Simulation summary

formula; symmetry; functional; volume of the unit cell [Å³]; number of formula units Z; volume per atom [Å³]
Li3Lu2ScPt3Pb3; No. 44; r2SCAN; 445.6; 2; 18.56